First-principles data

crystal  symmetry  method  N(E$_{F}$) [per eV per atom]
Rb$_{4}$AgZn$_{3}$F$_{12}$  No. 229  r2SCAN  0.24